First-principles data

According to r²SCAN, KLiSn intermetallic in I4/mmm, No. 139 has a ΔH_f of -0.3 eV/atom.
At the r²SCAN+rVV10 level, ordered In0.75Al0.25Bi in P-43m, No. 215 shows a ΔH_f of 0.1 eV/atom.
At the r²SCAN+rVV10 level, C10H10Cl2N2O2 in P21, No. 4 shows a ΔH_f of -0.2 eV/atom.
According to r²SCAN+rVV10, magnesium titanium selenide (Mg2Ti2Se5) in P21/m, No. 11 has a ΔH_f of -1.3 eV/atom.